Calculated properties

With HSE06, we obtain for monazite-type SrSeO4 a lattice thermal conductivity along the a axis at 300 K from the Boltzmann transport equation with HSE06 of 1.44 W/m·K, a bb component of the lattice thermal conductivity tensor at 300 K (BTE with HSE06 force constants) of 1.31 W/m·K, a HSE06 lattice thermal conductivity κ_lat in the c direction at 300 K from the phonon Boltzmann equation of 1.35 W/m·K, a cutoff MFP giving half of the total lattice thermal conductivity at 300 K by the BTE with the HSE06 hybrid functional of 5.8 nm, a HSE06-BTE average κ_lat at 300 K with no isotope scattering of 1.33 W/m·K and a proportion of heat-carrying phonon scattering due to 4-phonon interactions at 300 K (Peierls-Boltzmann equation, HSE06 hybrid functional) of 20.6 %.

Calculations on intermetallic Sc2InAl5 (space group Amm2, No. 38) with r²SCAN yield a Bader volume averaged over Sc sites of 12.0 Å³, a Bader volume averaged over In sites of 25.0 Å³ and a Bader volume averaged over Al sites of 19.2 Å³.

With HSE06, we obtain for Pb2RhF8 (space group P-1) a calculated band gap Eg of 1.74 eV.

Calculations on intermetallic HfTa4 (space group C2/m, No. 12) with r²SCAN yield a lowest zone-center optical phonon frequency (negative if imaginary) of 44.88 cm^-1.